DFT results

crystal  space group  theory  remark  result
zinc-blende MgSe  F-43m  r²SCAN  signs depend on the cell's orientation  NLO coefficient d14 3.44 pm/V
NiIr3B3  R-3  r²SCAN  -  incompressibility 258 GPa